DFT results

SnGeSiO6 [P2] / SevenNet-0 (machine-learned potential) / unit cell volume 158.4 Å³ / number of formula units Z 1
Ca3CrO6 [R3] / DFT-PBEsol / unit cell volume (hexagonal axes, 30 atoms) 371.1 Å³ / volume per atom 12.37 Å³
PbBi3O7 [C2221] / DFT-r2SCAN / unit cell volume (Z = 4) 673.5 Å³
RuH2Cl6 [C2/c] / r2SCAN+rVV10 / unit cell volume 775.8 Å³ / number of atoms in the cell 36
Cu2O [Pn-3m] / rigid-ion Morse (force field) / unit cell volume (Z = 2) 77.88 Å³
CdHgSTe [P4/mmm] / DFT-PBEsol / unit cell volume 95.49 Å³ / number of formula units Z 1
La4PSe3 [I4/mmm] / PET-MAD-S 1.6 (machine-learned potential) / unit cell volume (16 atoms) 450.6 Å³
GePTe3 [R-3] / r2SCAN+D3(BJ) (remark: doubtful: it relaxed to a cell whose proportions differ from the given one's by over 8%) / unit cell volume (hexagonal axes, Z = 6) 963.1 Å³